Calculated properties

With DFT (r2SCAN), we obtain for hexagonal Sc₄BiP₃ in P6₃/mmc an ε″ (interband, 3 eV) of 13 and an ε″ (interband, 5 eV) of 8.5.
With r2SCAN+U+rVV10, we obtain for tetragonal Rb₄FeTeCl₁₂ in P4/mmm a ΔHf of -1.50 eV atom⁻¹.
Calculations on DyNi4Si in Cmmm with DFT (r2SCAN) yield an unscreened plasma frequency of 4.45 eV, an RMS Fermi velocity of 4.19 ×10⁵ m/s, a bulk resistivity × electron mean free path of 11.2 ×10⁻¹⁶ Ω m², a minimum plasma frequency of 3.87 eV, a maximum plasma frequency of 5.10 eV and an electrical resistivity times electron mean free path (ρ·λ) for transport along the best axis of 9.50 ×10⁻¹⁶ Ω m².
Calculations on tetragonal Cu₃SiTe₄ in I4̄2m with r2SCAN+rVV10 yield a G of 22.0 GPa, a Young modulus of 59.1 GPa, a Poisson ratio (ν) of 0.35, a mass density of 5.99 g/cm³, a bulk modulus B of 63.7 GPa and an A^U of 0.89.
With DFT (r2SCAN), we obtain for monoclinic Gd₃BiO₃ in C2/m (at 300 K) a median phonon MFP for thermal transport of 25 nm, a median group speed of heat-conducting phonon modes of 2.0 km s⁻¹ and a median heat-carrier lifetime of 12 ps.
With DFT (r2SCAN), we obtain for monazite-type bismuth(III) phosphate an average electron effective mass of 0.78 m₀.
Calculations on cubic Hg₃PtSn₈ in Pm3̄m with DFT (PBEsol) yield a ΔHf of -0.04 eV atom⁻¹.
With r2SCAN+rVV10, we obtain for rhombohedral MgMnSe₂ in R3m (at 300 K) a lattice thermal conductivity (kL) of 12 W/mK, an isotope-pure lattice thermal conductivity (LTC) of 13 W/mK, a lattice thermal conductivity κL for 100 nm grains of 6.0 W/mK, a lattice heat diffusivity of 8.1 mm²/s, a volumetric heat capacity at constant volume of 1.52 MJ/(m³ K) and a heat-capacity-weighted anharmonic linewidth (% of frequency) of 1.1.
Calculations on an isolated Se impurity in orthorhombic CaPdIn₂ in Cmcm with DFT (r2SCAN) (remark: it replaces In) yield an enthalpy of solution at saturation of 2.56 eV and a solute-induced volume change of 1.6 Å³ per solute atom.
With hybrid DFT (HSE06), we obtain for S diffusing interstitially in rhombohedral yttrium oxyfluoride (doubly negative) (remark: In r2SCAN a form with the displaced host atom further from the guest, or the host further rearranged, lies up to 0.2 eV below the lowest compact form) an energy barrier for migration within the (0 0 1) plane of 0.92 eV.
With DFT (r2SCAN), we obtain for the interface between Cd₃Mn and a-Al₂O₃ (remark: a learned potential made the glass) a vacuum work function of the separated metal slab of 3.915 eV and a W_sep (unrelaxed) of 0.653 J/m².
With DFT (r2SCAN), we obtain for hexagonal Ba₅Rh₃N₃ in P6̄2m a mean Bader effective charge QB of Ba of 1.12 e, a mean Bader effective charge QB of Rh of -0.56 e and a mean Bader effective charge QB of N of -1.31 e.
With r2SCAN with HSE06 band edges, we obtain for a substitutional P impurity at the Si site in tetragonal AgCuCdSiSe₄ in I4̄ a (1+/0) CTL above the VBM of 1.13 eV and a donor ionization energy (1+/0) of 0.24 eV.
Calculations on tetragonal Y₅Cu in P4/mmm with DFT (r2SCAN) (remark: metallic, and in good metals electrons carry most of the heat) yield a B/G of 1.81, a P-wave velocity VP of 4.02 km s⁻¹, a transverse sound velocity of 2.27 km s⁻¹, an average sound velocity of 2.52 km s⁻¹, a Debye temperature (ΘD) of 244 K and a minimum lattice thermal conductivity of 0.50 W/mK.
With DFT (r2SCAN), we obtain for rhombohedral Mn₂PtAuSb₂ in R3m a calculated band-gap energy of 0.00 eV.
Calculations on Bi2O2S in P-3m1 with DFT (r2SCAN) yield a mass density of 8.661 g/cm³, a mean distance to the closest neighbouring atom of 2.451 angstrom, an a-axis length of 3.963 angstrom, a c of 6.795 angstrom and a mean distance d_avg of the 4 nearest atoms from the Bi site of 2.372 angstrom.
Calculations on tetragonal HfNb₂Ga₄ in I4/mmm with DFT (r2SCAN) yield a Vzz(Hf) of 20.4 ×10²¹ V/m², an asymmetry parameter of the electric field gradient at Hf of 0.00, a Hf quadrupolar coupling constant CQ (absolute value) of 1663 MHz, a highest Hf NQR frequency of 356 MHz, a Vzz(Nb) of -9.26 ×10²¹ V/m² and an asymmetry parameter of the electric field gradient at Nb of 0.00.
Calculations on a H interstitial adjacent to a substitutional F impurity at the O site in hafnon (hafnium orthosilicate) with hybrid DFT (HSE06) (remark: some electrons of F_O–H_i(-4) may be the host's own) yield a total magnetic moment in charge state -4 of 0 μB.
With hybrid DFT (HSE06), we obtain for orthorhombic Ba₂V₂TeO₁₀ in Pbca a calculated band-gap energy of 4.27 eV.
Calculations on C32H20Br4N6NiS4 in P-1 with r2SCAN+rVV10 yield a Vzz(Ni) of -15.0 ×10²¹ V/m², an asymmetry parameter of the electric field gradient at Ni of 0.67, a Ni quadrupolar coupling constant CQ (absolute value) of 58.9 MHz and a highest Ni NQR frequency of 31.6 MHz.
Calculations on rhombohedral Sr₂NiGe in R3m with r2SCAN+rVV10 yield a Ni 3d electron count per atom (filled states) of 9.0, a mean energy of the filled nickel 3d states measured from the Fermi level of -1.61 eV, a Ge 4s electron count per atom (filled states) of 1.7, a mean energy of the filled germanium 4s states measured from the Fermi level of -8.50 eV, a Ge 4p electron count per atom (filled states) of 3.8 and a mean energy of the filled germanium 4p states measured from the Fermi level of -2.32 eV.
With r2SCAN+rVV10, we obtain for rhombohedral PtSeS in R3̄m a layer height h from lowest to highest nucleus of 2.58 angstrom, a lattice strain on going from bulk to free-standing monolayer of -0.5 %, a center-to-center distance between adjacent layers in the bulk of 5.53 angstrom and a d_min (interlayer, atom to atom) of 3.63 angstrom.
Calculations on orthorhombic NaAs₃O₄Br₂ in Amm2 (on the lattice of NaSb3O4Br2) with DD-RSH-CAM+SOC yield a calculated direct band gap of 2.200 eV.
With r2SCAN+rVV10, we obtain for downeyite (selenium(IV) oxide) a mass density of 4.24 g/cm³, an energy relative to competing phases of -198 meV per atom and a cohesive energy per atom of 3.55 eV atom⁻¹. As measured, it has a density of 4.161 g/cm³ (downeyite, X-ray).
Calculations on tetragonal TiWRu₃Co₃ in P4̄m2 (-1% biaxial strain in the (100) plane) with DFT (PBEsol) yield a DOS within ~0.2 eV of EF of 1.009 states/eV per atom, a total energy per atom referenced to zero strain of 2.789 meV per atom and an average in-plane stress (tensile positive) of -3.652 GPa.
With DFT (PBEsol), we obtain for monoclinic Na₃Ag₂AuC₆ in C2/m a polycrystalline longitudinal sound velocity of 4.177 km s⁻¹, a transverse acoustic velocity vT in polycrystalline form of 2.280 km s⁻¹ and a ΘD (elastic) of 288.6 K.
Calculations on NaCeTeS in R3m with r2SCAN+rVV10 yield a mn* parallel to the (001) plane of 16 m₀ and a me*[001] of 33 m₀.
Calculations on orthorhombic Y₄CuAu₃ in Pmm2 with DFT (r2SCAN) yield a mean Bader effective charge QB of Y of 1.68 e, a mean Bader effective charge QB of Cu of -1.32 e and a mean Bader effective charge QB of Au of -1.81 e.
With r2SCAN+U, we obtain for trigonal CoPtNpO₆ in P3̄1c a μ_0M_s of 0.44 T.
Calculations on orthorhombic SrPbGeO₄ in P2₁2₁2₁ with r2SCAN shifted to the HSE06 gap yield a long-wavelength index of refraction of 1.97, an electronic contribution to the dielectric constant of 3.89, a real refractive index (589 nm) of 2.02, a Δn (long-wavelength limit) of 0.012, a birefringence value (Δn) at λ = 589 nm of 0.016 and an Abbe number (νd) of 27.
With r2SCAN+rVV10, we obtain for Ni(110) [Fm3̄m] on top of Cu₂O(110) [Pn3̄m] a shortest interatomic distance across the interface of 1.96 angstrom.
With r2SCAN+rVV10, we obtain for YCo in R-3m a mean Bader effective charge QB of Y of 1.12 e and a mean Bader effective charge QB of Co of -1.12 e.